DFT results

* 2H-tungsten(IV) selenide, complex formed by the selenium vacancy and the hydrogen interstitial: HSE06 ε(+/0) − Ev 0.41 eV, Ec − ε(+/0) 1.04 eV, ε(0/-) − Ev 1.03 eV, Ec − ε(0/-) 0.42 eV
* amorphous Si0.6Zr0.4O2 on InAlAs2: r2SCAN (remark: a learned potential made the glass; this method failed its lab check) volumetric mass density of the gate dielectric 3.211 g/cm^3, optical dielectric constant of the insulator 2.837
* CdZn2Te3 in No. 9, tellurium on the cadmium site: r²SCAN+rVV10 with HSE06 band edges ε(2+/+) − Ev 0.11 eV, Ec − ε(2+/+) 1.90 eV, ε(+/0) − Ev 0.54 eV, Ec − ε(+/0) 1.47 eV, ε(0/-) − Ev 1.35 eV, Ec − ε(0/-) 0.66 eV
* Au2SiTe3 in Cc, (110) surface: r²SCAN+rVV10 surface formation energy 0.4 J/m2
* stannic sulfite in No. 14: r2SCAN εs 7
* C20H16Cl2O4 in P-1: r²SCAN+rVV10 density of states effective mass for electrons 6.3 m_e, effective density of states in the conduction band at 300 K 4e+20 cm^-3, energy difference between the first and second conduction bands 1.97 eV, mh* 18 m_e, density-of-states mass md* for holes 13 m_e, effective density of states at the valence band edge at 300 K 1.2e+21 cm^-3
* La3NiN in No. 62: r2SCAN distance between the nearest lanthanum and nitrogen atoms 2.55 Å, distance between the nearest lanthanum and nickel atoms 2.78 Å
* BiCrBO5 in No. 15: r²SCAN+U spontaneous magnetization 0.28 T, spin polarisation at the Fermi level 100 %
* alpha-trimagnesium dinitride: r2SCAN density of states effective mass for electrons 0.22 m_e, effective density of states in the conduction band at 300 K 2.5e+18 cm^-3, energy difference between the first and second conduction bands 1.06 eV, mh* 4.4 m_e, density-of-states mass md* for holes 16 m_e, effective density of states at the valence band edge at 300 K 1.6e+21 cm^-3
* Ta2NbFe8Al in No. 156: r2SCAN Ta 5d orbital occupancy per atom 4.1, DOS-weighted average of E − EF over occupied Ta 5d states -2.65 eV, Nb 4d orbital occupancy per atom 4.4, DOS-weighted average of E − EF over occupied Nb 4d states -2.56 eV, Fe 3d orbital occupancy per atom 6.8, DOS-weighted average of E − EF over occupied Fe 3d states -2.61 eV
* CuP2Se in No. 61, bromine-for-selenium substitution, at the chemical potential limit most favorable to the defect: r²SCAN+rVV10 with HSE06 band edges (remark: further charges may be stable) E_form (EF at midgap) 1.34 eV
* Cd2(SO4)(OH)2 in No. 14: r2SCAN O 2p orbital occupancy per atom 5.0, normalized first moment of the occupied O 2p projected density of states about the VBM -2.86 eV
* KNi2S3 in No. 166: HSE06 calculated lowest direct bandgap 1.50 eV, calculated fundamental gap including spin–orbit effects 1.42 eV
* BaTeF6 in No. 43: r2SCAN distance to the convex hull 0.0 meV/atom, crystal binding energy relative to isolated atoms 4.22 eV atom⁻¹, ρ 4.88 g/cm^3, energy of formation including the spin-orbit interaction -3.012 eV atom⁻¹
* Ba3Ga2Si3 in No. 63: r2SCAN nearest-neighbour Si–Si distance 2.35 Å, distance between the nearest gallium and silicon atoms 2.51 Å, distance between the nearest barium and silicon atoms 3.34 Å
* delafossite copper(I) ferrite in No. 166: GW (G₀W₀@r²SCAN) Z factor at the valence band edge 0.65, quasiparticle weight at the conduction band minimum 0.61